{"compound": "cubic BaCaTi2O6", "space_group": "Fm-3m", "method": "rigid-ion Morse (force field)", "unit cell volume (40 atoms) [Å³]": 486.3}